Simulation summary

r2SCAN+rVV10 predicts that P63/mmc Ti (0001) on top of P63/mmc GaSe (0001) (remark: this method failed a lab check: work of separation) has an ideal work of separation (W_sep) of 2.04 J/m^2.
r2SCAN+rVV10 gives Im-3m K (110) on top of P4/mmm MnIr (112) an ideal work of separation (W_sep) of 1.21 J/m^2, a shortest distance across the interface of 3.22 Å and a ΔΦ (film relative to the substrate) of -1.95 eV.
r2SCAN+rVV10 gives Fm-3m ErSb(100) on Im-3m W(110) an ideal work of separation (W_sep) of 2.63 J/m^2, a shortest distance across the interface of 2.71 Å and a ΔΦ (film relative to the substrate) of -0.838 eV.
r2SCAN+rVV10 predicts that P21/c As2Se3 (010) on top of P4/nmm ThOTe (001) has an ideal work of separation (W_sep) of 0.31 J/m^2, a shortest distance across the interface of 3.59 Å and a potential step due to the interface dipole of -0.01 eV.